Computed values

CsBr in R3m; PBEsol; bulk modulus 12 GPa; vs expt.: CsBr (CsCl type, Pm-3m): bulk modulus = 15.5 GPa
K$_4$EuGe$_2$Se$_6$ in #5; r2SCAN+rVV10; formation energy -1.26 eV/atom